DFT results

1. face-centered cubic Co: GGA-PBEsol cell volume V (4 atoms) 41.59 Å³
2. Ca2O4Tc (I4/mmm): r²SCAN unit cell volume 176.5 Å³, number of formula units Z 2, volume per atom 12.61 Å³